DFT results

DFT-HSE06 gives Be4IrIn [F-43m] a calculated smallest direct gap of 1.320 eV.
DFT-HSE06 gives LiZnSBr [P3m1] a calculated smallest direct gap of 3.596 eV.